First-principles data

r2SCAN+U run on barium indium molybdenum fluoride BaInMoF₆ [P-3] finished: gap slope with pressure = -179 meV/GPa, computed gap slope with log volume = 3.47 eV, computed least direct gap slope with log volume = 5.88 eV, log moment slope with log volume = 0.00, hydrostatic bulk modulus = 19.4 GPa
r2SCAN+rVV10 with HSE06 band edges run on film of trigonal Sb₂Te(0001) on chalcopyrite-type CuPN₂(100) (remark: this method failed a lab check: a barrier's change between two metals on one substrate) finished: electron barrier = 2.12 eV, hole barrier = 1.17 eV
r2SCAN+rVV10 run on amorphous (Ta₂O₅)₀.₃₁(Al₂O₃)₀.₂₄(HfO₂)₀.₄₅ (remark: a learned potential made the glass) finished: mean Born charge (Al) = 3.07 e, mean Born charge (Hf) = 5.00 e, mean Born charge (O) = -2.29 e, mean Born charge (Ta) = 5.80 e
r²SCAN run on BiCrO₄F [C2/m] finished: mean electron effective mass = 2.60 m_e
r²SCAN run on AlInGa2S4Se2 [P1], +2.4% uniaxial strain along [010], other dimensions held finished: lowest optical phonon at the zone centre (negative if imaginary) = 46.93 cm⁻¹
PBEsol+U run on strontium ruthenium oxide Sr₆Ru₃O₁₄ [P3] finished: elastic constant (C11) = 95.7 GPa, elastic constant (C12) = 32.7 GPa, elastic constant (C13) = 44.3 GPa, elastic constant (C33) = 52.1 GPa, elastic constant (C44) = 38.6 GPa, elastic constant (C14) = 3.3 GPa
r²SCAN run on intermetallic Sr₂Cu₄Al₅ [Fmmm] finished: interband ε2 (3 eV) = 11, interband ε2 (5 eV) = 4.7
HSE06 run on PdPt3In4 [Im-3m], +0.75% uniaxial strain along [110] finished: density of states within about 0.2 eV of the Fermi level = 0.289 states/eV per atom, energy relative to the unstrained cell = -0.711 meV/atom, uniaxial stress, positive in tension = -0.278 GPa
r²SCAN run on titanium zinc carbide Ti₄ZnC₃ [P6₃/mmc], (10-10) surface plane finished: surface energy = 2.0 J/m2
r2SCAN0 run on NASICON-type RbTi₂(PO₄)₃ finished: formation energy = -2.9 eV/atom
r²SCAN run on intermetallic La₄RhPt₃ [Pmm2] finished: states at the Fermi level = 0.67 per eV per atom
r2SCAN+U run on calcium bismuth chromium oxide Ca₂BiCrO₆ [Cmc2₁] finished: Curie Weiss temperature = 3.5 K
r2SCAN+rVV10 run on amorphous Si₆B₅₇N₁₆H₂₁ (at.%, mass density 2.625 g cm⁻³) (remark: a learned potential made the glass) finished: Young's modulus = 347 GPa, mean coordination = 5.12, mean bond length = 1.729 Å, formation energy = -0.0992 eV/atom, pressure = 17 GPa
r²SCAN run on intermetallic Y₄MgIn₂ [R-3m] finished: Curie Weiss temperature = 187 K
r²SCAN run on K3GeO3(NH2) [P-1], (010) surface, ending in K over H, from the bulk band edges finished: surface electron affinity = -0.1 eV
r2SCAN with HSE06 band edges run on indium aluminum oxide In₃AlO₆ [R-3], Mg_In defect finished: transition level above valence band (0/-1) = 1.10 eV, transition level below conduction band (0/-1) = 2.24 eV